DFT results

Hf<sub>3</sub>Se<sub>2</sub> (I4/mmm), +1.5% [110] uniaxial strain, lateral dimensions fixed by rVV10 → lowest optical phonon frequency at Γ (imaginary shown as negative) 67.24 1/cm
SrMnO<sub>2</sub> (P3m1), (20-21) face by r2SCAN+U → specific surface energy 0.68 J/m2
Ca<sub>3</sub>CuAl<sub>3</sub>Sn<sub>2</sub> (P-62m) by DFT (r2SCAN) → unscreened plasma frequency 2.98 eV, Fermi-surface rms average of v<sub>F</sub> 5.55 ×10⁵ m/s, ρλ 32.8 ×10⁻¹⁶ Ω m², ω<sub>p</sub>,min 2.98 eV, Drude plasma energy (maximum over directions) 2.99 eV, electrical resistivity times electron mean free path (ρ·λ) for transport along the best axis 29.6 ×10⁻¹⁶ Ω m²
Ag3Ni3PdO8 (C2/m) by r2SCAN+U → calculated E<sub>gap</sub> 0.00 eV
ZrPdGa<sub>2</sub> (P4/mmm) by DFT (r2SCAN) → Bader volume averaged over Zr sites 13.9 Å³, Bader volume averaged over Pd sites 19.8 Å³, Bader volume averaged over Ga sites 16.6 Å³
LaMgAgSi<sub>2</sub> (I-4m2) by DFT (r2SCAN) → V/N 20.4 Å^3/atom
SrPtAs (P6<sub>3</sub>/mmc) by DFT (r2SCAN) → ħω_max 28 meV
YPtGe<sub>2</sub> (Immm) by DFT (r2SCAN) → Y 4d electron count per atom (filled states) 2.1, occupied Y 4d band centre relative to E<sub>F</sub> -3.04 eV, Pt 5d electron count per atom (filled states) 8.9, occupied Pt 5d band centre relative to E<sub>F</sub> -4.44 eV, Ge 4s electron count per atom (filled states) 1.4, occupied Ge 4s band centre relative to E<sub>F</sub> -9.27 eV
Co<sub>2</sub>NiCu<sub>3</sub>Al<sub>6</sub> (Cm), Pd-on-Cu substitution (Pd<sub>Cu</sub>) (site 2 of 3), substituted fraction x = 1/9 by BEEF-vdW → D(E) averaged from about 0.4 eV below to about 0.4 eV above E<sub>F</sub> 0.361 states/eV per atom, spin polarisation of the electronic states near the Fermi level -4.04 %
Ca<sub>3</sub>MoO<sub>6</sub> (R-3), Mo self-interstitial (Mo<sub>i</sub>) by the study of a defect in HSE06 (with r2SCAN's lattice and size correction) → donor level below the CBM (HSE06) 0.50 eV, deepest defect transition level measured from the nearer of the VBM and CBM (HSE06) 1.89 eV
HfTiSi<sub>2</sub>C<sub>4</sub> (P3m1) by hybrid DFT (HSE06) (remark: doubtful: the cell is unstable against strain in DFT) → C<sub>11</sub> 326.3 GPa, C<sub>12</sub> 114.2 GPa, C<sub>13</sub> 99.38 GPa, C<sub>33</sub> 383.7 GPa, C<sub>44</sub> -35.43 GPa
YBi2O4Br (P4/mmm) by DFT (r2SCAN) → electron DOS mass m<sub>de</sub> 0.28 m₀, N<sub>c</sub> at 300 K 3.8e+18 cm^-3, ΔE to next CB 2.04 eV, effective mass of a hole (m*<sub>h</sub>) 0.98 m₀, valence band DOS mass 1.9 m₀, effective density of states in the valence band at 300 K 6.4e+19 cm^-3
TaNbCo<sub>2</sub>Si<sub>2</sub> (P-4m2) by DFT (r2SCAN) → V/N 14.6 Å^3/atom
HfNi<sub>2</sub>Al<sub>5</sub> (I4/mmm) by r2SCAN+rVV10 → magnetic moment 0.00 μB/atom
Nb<sub>6</sub>Mo<sub>5</sub>Si (Immm) by DFT (r2SCAN) → reflectance at 450 nm 57 %, reflectance at 550 nm 61 %, reflectance at 633 nm 62 %, reflectance at 650 nm 62 %
YSc<sub>3</sub>(BO<sub>3</sub>)<sub>4</sub> (P-1), (11-2) face, terminated by 4 O, with YSc<sub>3</sub>B<sub>4</sub>O<sub>4</sub> beneath by DFT (r2SCAN) → E<sub>SS</sub> − E<sub>V</sub> (filled surface states) 0.53 eV, mean in-plane tensile surface stress 1.3 N/m